First-principles data

Formula & Space group & Method & Remark & Result \\
\hline
Ba6Mo5AsO24 & P-1 & r2SCAN & - & net moment per formula unit 0.00 μB \\
Na$_{2}$Ba$_{3}$Zr(PO$_{4}$)$_{4}$ & P$\bar{3}$ & r2SCAN & - & magnetic moment per formula unit 0.00 μB \\
InSb$_{2}$Se$_{3}$ & P$\bar{3}$m1 & vdW-DF-cx & - & magnetic moment 0.00 μB per formula unit \\
rubidium gallium oxide RbGaO$_{2}$ & R$\bar{3}$m & r2SCAN & - & total magnetic moment 0.00 μB/formula unit \\
Fe7C3 & Pnma & PBE+D3 & - & total magnetic moment 11.58 μB/formula unit \\
cadmium cobalt titanium oxide CdCoTi$_{2}$O$_{6}$ & Pmc2$_{1}$ & PBE+U & another spin order may be lower & magnetic moment 3.0 μB/formula unit \\
gallium vanadium oxide Ga$_{3}$VO$_{7}$ & C2 & r2SCAN & - & total spin moment per formula unit 0.00 μB \\
Bi$_{3}$ThO$_{4}$F$_{5}$ & P2$_{1}$/m & r2SCAN & - & total spin moment 0.00 μB/formula unit \\